Calculated properties

Cs2Hg6S7 (space group #102) | r2SCAN-L | formation energy per atom -0.49 eV atom⁻¹
C4H10Cl2N2NiO2 (space group P21/c) | r2SCAN+rVV10 | hull distance 186 meV/atom | cohesive energy (E_coh) 4.16 eV atom⁻¹ | crystallographic density D_x 1.78 g cm⁻³
O8SnZr3 (space group #3) | HSE06 | calculated energy band gap 5.24 eV
CdMgSe2 (space group #33) | r2SCAN+rVV10 | crystallographic density D_x 4.50 g cm⁻³ | formation energy ΔE_cp relative to the most competing phases 11 meV/atom | cohesive energy (E_coh) 3.23 eV atom⁻¹
La2NiS5Sc (space group #36) | r²SCAN | nearest-neighbour Ni–S distance 2.24 Å | nearest-neighbour Sc–S distance 2.56 Å | nearest-neighbour La–S distance 2.90 Å
Bi4Se3Te3 (space group #160) | r2SCAN shifted to the HSE06 gap+SOC | ordinary refractive index at 589 nm 4.76 | refractive index along the c axis at 589 nm 5.67
HfMgPt2Sb2 (space group #122), hole carriers | r2SCAN+SOC (remark: The undoped crystal's own electrons and holes change the coefficient by 10 μV/K or more up to 10¹⁹ per cm³ at 300 K, up to 10¹⁹ at 600 K and up to 10²⁰ at 900 K, and the second set's often at heavier doping and lower temperature too. Those values hang on the gap, and on giving electrons and holes the same relaxation time. HSE06 gives these bands a gap of 0.07 eV) | Seebeck coefficient α for a doping density of 1e+18/cm³ at 900 K 35 μV/K | Seebeck coefficient α for a doping density of 1e+19/cm³ at 900 K 81 μV/K | Seebeck coefficient α for a doping density of 1e+20/cm³ at 900 K 181 μV/K | Seebeck coefficient α for a doping density of 1e+21/cm³ at 900 K 86 μV/K
Sr2AlNbO6 (space group Fm-3m), at 600 K | r²SCAN | isochoric heat capacity Cv 3.26 MJ/(m³ K)
OSc2Se2 (space group #62) | r²SCAN | net magnetization 0.00 μB per atom
La2O6RuZn (space group #148) | HSE06 | calculated energy band gap 1.88 eV
AuClI2Rb4 (space group #10) | WC | calculated energy band gap 3.42 eV
Ga0.875Al0.125N/AlN heterostructure, coherently strained to (0001)-oriented AlN | HSE06+SOC | conduction band discontinuity ΔE_c (positive if higher in AlN) 1.27 eV | calculated E_g(Ga0.875Al0.125N) 3.58 eV | calculated E_g(AlN) 5.64 eV
Ag3Au2 (space group #139) | G0W0@r2SCAN | G0W0 electron lifetime at 2 eV 14.2 fs | electron inelastic mean free path λ at 2 eV in the G0W0 approximation 21.1 nm | electron inelastic mean free path λ at 5 eV in the G0W0 approximation 4.3 nm | quasihole lifetime at 2 eV from one-shot GW 21.2 fs | hole IMFP at 2 eV (G0W0) 14.3 nm
GeSn3 (space group #115), Sn diffusion via vacancies, path: the easiest | r2SCAN on a learned potential's paths | migration barrier 0.39 eV
KTe2Y (space group #166) | HSE06+SOC | σ/τ at zero doping and T = 900 K 0.00027 ×10¹⁸ per Ω m s
AsCuSr (space group #187) | PET-OMat-S (machine-learned potential) | incompressibility 55 GPa
AgAu4Ba2In3 (space group #115) | r²SCAN | zz component of the Ba electric-field-gradient tensor in its principal axis system -2.05 ×10²¹ V/m² | size of the Ba NMR quadrupolar coupling C_Q 11.7 MHz | max. NQR freq. (Ba) 5.86 MHz | zz component of the Ag electric-field-gradient tensor in its principal axis system 5.22 ×10²¹ V/m² | Ag-site field-gradient asymmetry parameter 0.00
Cs2Cu3CoF12 (space group C2/m) | r2SCAN+U | calculated energy band gap 0.00 eV
Al0.43Si0.21Hf0.18Ta0.18O1.875 glass | r2SCAN+rVV10 (remark: a learned potential made the glass) | high-frequency dielectric constant ε_∞ 3.21 | zero-frequency dielectric constant 10.2
La(BF4)3 (space group P63/m) | r²SCAN | wavenumber of the highest-lying longitudinal polar phonon 1312 cm^-1
Y2BiThO4 (space group P4/mmm) | r²SCAN | minimum plasma energy over polarizations 0.08 eV | ratio of the two largest principal plasma energies (smaller/larger) 1 | fraction of incident solar radiation absorbed by a flat surface 54 % | light transmittance τ_v of a layer of thickness 10 nm under daylight illumination 94 % | localized surface plasmon resonance quality factor −ε_1/ε_2 at 633 nm 0.00 | reflectance (633 nm) 39 %
Ge5SiSn6 (space group #8) | SCAN+rVV10 | calculated energy band gap 0.00 eV
RbK2P (space group Fm-3m) | MACE-MPA-0+D3(BJ) (machine-learned potential) | V/N 29.7 A^3/atom
Li10B14O25Cl2 (space group F23) | r²SCAN | average Bader charge of Li 0.91 e | average Bader charge of B 2.43 e | average Bader charge of O -1.65 e | average Bader charge of Cl -0.89 e
AuPd2Y6 (space group #71) | r²SCAN | C_abs/V of a small sphere in water (400–700 nm) 24 μm²/μm³ | C_abs/V of a small sphere in water (700–1350 nm) 5.1 μm²/μm³
Ag3ZnSn (space group P21/m) | r²SCAN | plasma frequency 6.64 eV | rms Fermi velocity ⟨v_F²⟩^(1/2) 10.3 ×10⁵ m/s | electrical resistivity times electron MFP 11.9 ×10⁻¹⁶ Ω m² | minimum unscreened plasma frequency 6.09 eV | largest intraband plasma frequency 7.04 eV | ρ_0λ along the best axis 10.6 ×10⁻¹⁶ Ω m²
Al6Ba2O11 (space group #58) | r²SCAN | electron polaron coupling constant α 2.49 | electron polaron binding energy 150 meV | polaronic electron mass 0.70 m_e | Fröhlich α (holes) 18.9 | mean polar LO phonon energy 58 meV
BiNp2Rb3Se6 (space group #12) | r2SCAN+rVV10 | conduction-band effective mass 4.30 m_e
Ba2InPPb (space group #11) | r2SCAN+rVV10 | dip position in the reflection spectrum 410 nm | reflectance at the local minimum of the reflection spectrum 34 %
CaGa2O4 (space group #33) | r²SCAN (remark: signs depend on the cell's orientation) | r13 Pockels coefficient 1.00 pm/V | r23 Pockels coefficient 0.50 pm/V | r42 Pockels coefficient 0.46 pm/V | r33 Pockels coefficient 0.17 pm/V | r51 Pockels coefficient 0.13 pm/V
MgO (space group Fm-3m), +3.6% biaxial strain in the (110) plane | PBEsol on HSE06 bands+SOC | one-third of the trace of the electron mobility tensor at 300 K 246.4 cm²/(V s) | mean electron mobility in the plane of strain at 300 K 248.7 cm²/(V s) | electron mobility perpendicular to the strained plane at 300 K 241.9 cm²/(V s) [lab value: unstrained MgO (rocksalt, Fm-3m): electron mobility = 10 cm²/(V s) (300 K, Hall mobility)]
F-43m CuCl(110) on F-43m ZnS(110) | r2SCAN+rVV10 (remark: not checked against measurements) | valence band discontinuity ΔE_v (positive if higher in CuCl) 1.51 eV | conduction band discontinuity ΔE_c (positive if higher in CuCl) -0.30 eV